PET-OMAD-S (machine-learned potential) predicts that VW (space group P2_1/m) has a relative energy vs. the Cmmm polymorph of -0.60 meV/atom.